First-principles data

Compound	Symmetry	Method	Result
CdSSeZn	P3m1	Stillinger-Weber (force field)	volume of the unit cell 95.30 Å³; number of atoms in the cell 4; volume per atom 23.83 Å³
AsCuLaPSn	Cm	PET-OMAD-S (machine-learned potential)	cell volume 681.2 Å³; number of atoms in the cell 30; volume per atom 22.71 Å³
La3YGePTe2	Pm	PBEsol	unit cell volume (Z = 1) 233.9 Å³
1T-VTe2	P-3m1	PBE+D3(BJ)	cell volume V (3 atoms) 70.45 Å³; volume per atom 23.48 Å³
FO3RbSe	Pnma	r2SCAN	volume of the conventional unit cell (Z = 4) 425.5 Å³; volume per atom 17.73 Å³
gamma-AlTi	P4/mmm	r2SCANh	cell volume (2 atoms) 32.48 Å³
Sr3Bi2Se6 (strontium bismuth selenide)	R-3m	rev-vdW-DF2	unit-cell volume (hexagonal axes, Z = 3) 1004 Å³; volume per atom 30.44 Å³
GdIr4Cu2Zn6 intermetallic	Immm	PBE+U	unit cell volume 407.9 Å³; number of atoms in the cell 26